DFT results

Within r²SCAN, La2Pt6Al in P-3m1 is found to have a worst-axis ρ_0λ of 25.4 ×10⁻¹⁶ Ω m². Within HSE06, Al₂N₃Sc in Imm2, No. 44 is found to have a calculated band gap of 3.77 eV. C14H28N12O10 in P-1 was studied in r2SCAN+rVV10, where its NN H–O separation equals 0.97 angstrom, its NN H–N separation equals 1.01 angstrom, its NN C–H separation equals 1.09 angstrom, its NN C–O separation equals 1.23 angstrom and its NN C–N separation equals 1.32 angstrom. Within r²SCAN, Ni2CrWO8 in P1 is found to have an average volume per atom of 10.0 Å³/atom.